{"compound": "Au2NpBr6", "space_group": "C2/c, No. 15", "method": "r2SCAN+rVV10", "heat of formation [eV atom⁻¹]": -0.9}
{"compound": "Ca3Au3Al8", "space_group": "C2/m, No. 12", "method": "DFT-r2SCAN", "reflectance at 450 nm [%]": 60, "reflectance at 550 nm [%]": 59, "reflectance at 633 nm [%]": 60, "reflectance at 650 nm [%]": 60}
{"compound": "BeGeAs2", "space_group": "I-42d, No. 122", "method": "r2SCAN's bands fitted to HSE06's (with spin-orbit coupling)", "HSE06+SOC band gap of the bands used [eV]": 1.19}
{"compound": "CsK2TlBr4", "space_group": "P2/m, No. 10", "method": "DFT-HSE06", "computed E_gap [eV]": 4.6}
{"compound": "Ta2MnPt9", "space_group": "P4/mmm, No. 123", "method": "DFT-r2SCAN", "elastic stiffness constant C11 [GPa]": 377, "elastic stiffness constant C12 [GPa]": 195, "elastic stiffness constant C13 [GPa]": 196, "elastic stiffness constant C33 [GPa]": 359, "elastic stiffness constant C44 [GPa]": 133, "elastic stiffness constant C66 [GPa]": 135}
{"compound": "TlH5P2O8", "space_group": "C2/c, No. 15", "system": "p-type transport", "method": "r2SCAN+SOC", "remark": "The holes are so heavy that they may hop rather than move in bands, which the calculation assumes", "highest power factor normalised by the relaxation time at 300 K [×10¹⁰ W/(m K² s)]": 5.0}
{"compound": "delta-GeS2", "method": "r2SCAN+rVV10 with HSE06 band edges", "p-type doping limit above the VBM [eV]": 0.00, "n-type pinning energy below the conduction band minimum [eV]": 0.05}
{"compound": "Cu2MnPaO6", "space_group": "P1, No. 1", "method": "r2SCAN+U", "heat of formation [eV atom⁻¹]": -2.1}